First-principles data

Task: estimate the DFT-PBE result for BaCaSnS4 (space group I-4).
Answer: theoretical density 3.37 g/cm³ and crystal binding energy relative to isolated atoms 4.08 eV atom⁻¹

Q: What does r2SCAN+rVV10 give for Th2Sb2TeSe (space group P4mm)?
A: The theoretical density is 8.93 g/cm³, the formation energy ΔE_cp relative to the most competing phases is 56 meV per atom, the crystal binding energy relative to isolated atoms is 5.24 eV atom⁻¹ and the density of states at the Fermi level is 0.40 per eV per atom.

Task: estimate the DFT-r2SCAN result for LiEr2Ni2 (space group P4/mbm).
Answer: theoretical density 8.07 g/cm³ and density of states at the Fermi level 0.555 per eV per atom

Q: What does DFT-r2SCAN give for rhombohedral Hg₃SnF₆ (space group R3̄)?
A: The theoretical density is 7.75 g/cm³, the formation energy ΔE_cp relative to the most competing phases is 3 meV per atom and the crystal binding energy relative to isolated atoms is 2.91 eV atom⁻¹.

Task: estimate the DFT-r2SCAN result for monoclinic KGd(CO₃)₂ (space group C2/c).
Answer: theoretical density 3.93 g/cm³ and crystal binding energy relative to isolated atoms 6.01 eV atom⁻¹

Task: estimate the r2SCAN+rVV10 result for rhombohedral NiGeAs₂O₆ (space group R3).
Answer: theoretical density 4.87 g/cm³, formation energy ΔE_cp relative to the most competing phases 60 meV per atom and crystal binding energy relative to isolated atoms 4.65 eV atom⁻¹

Task: estimate the r2SCAN+rVV10 result for monoclinic MgHgCr₂O₈ (space group C2/m).
Answer: theoretical density 4.79 g/cm³, formation energy ΔE_cp relative to the most competing phases -1 meV per atom and crystal binding energy relative to isolated atoms 4.57 eV atom⁻¹

Task: estimate the DFT-PBE result for orthorhombic SrSeO₃ (space group Pnma).
Answer: theoretical density 4.12 g/cm³ and crystal binding energy relative to isolated atoms 4.59 eV atom⁻¹

Q: What does r2SCAN+rVV10 give for triclinic Mg(OH)₂·H₂O (space group P1)?
A: The theoretical density is 2.01 g/cm³ and the crystal binding energy relative to isolated atoms is 4.03 eV atom⁻¹.

Task: estimate the DFT-PBE result for rhombohedral V₂WMo₆Zn (space group R3̄m).
Answer: theoretical density 10.12 g/cm³, formation energy ΔE_cp relative to the most competing phases 90 meV per atom, crystal binding energy relative to isolated atoms 5.80 eV atom⁻¹ and density of states at the Fermi level 0.63 per eV per atom

Q: What does r2SCAN+rVV10 give for tetragonal RbAg₅Te₃ (space group P4/mmm)?
A: The theoretical density is 7.26 g/cm³, the formation energy ΔE_cp relative to the most competing phases is 16 meV per atom, the crystal binding energy relative to isolated atoms is 3.00 eV atom⁻¹ and the density of states at the Fermi level is 0.08 per eV per atom.

Task: estimate the DFT-PBEsol result for La2Ga3 (space group Cmcm).
Answer: theoretical density 6.58 g/cm³ and density of states at the Fermi level 0.59 per eV per atom

Q: What does DFT-PBEsol give for hexagonal ThScB₄ (space group P6/mmm)?
A: The theoretical density is 7.77 g/cm³ and the density of states at the Fermi level is 0.25 per eV per atom.

Q: What does r2SCAN+rVV10 give for tetragonal BaSrAg₂ (space group P4/nmm)?
A: The theoretical density is 5.21 g/cm³ and the density of states at the Fermi level is 0.481 per eV per atom.

Q: What does DFT-PBE give for orthorhombic NdReB₂ (space group Pnma)?
A: The theoretical density is 10.79 g/cm³, the formation energy ΔE_cp relative to the most competing phases is 76 meV per atom and the density of states at the Fermi level is 0.16 per eV per atom.

Task: estimate the DFT-r2SCAN result for monoclinic Li₄AlNbO₆ (space group C2).
Answer: theoretical density 3.82 g/cm³, formation energy ΔE_cp relative to the most competing phases 33 meV per atom and crystal binding energy relative to isolated atoms 5.49 eV atom⁻¹